When TiRu2Al intermetallic (P4/mmm) is calculated with r2SCAN, the density of states within about 0.2 eV of the Fermi level is 0.577 states/eV per atom and the mean Fermi velocity is 4.376 10⁵ m/s.